Compound & Symmetry & Case & Functional & Thermopower at 600 K for a doping level of 1e+18 cm⁻³ [uV/K] & Thermopower at 600 K for a doping level of 1e+19 cm⁻³ [uV/K] & Thermopower at 600 K for a doping level of 1e+20 cm⁻³ [uV/K] & Thermopower at 600 K for a doping level of 1e+21 cm⁻³ [uV/K] \\
\hline
I$_2$K$_4$O$_9$ & P6$_3$/mmc & conduction electrons & HSE06 + SOC & -528 & -331 & -147 & -35 \\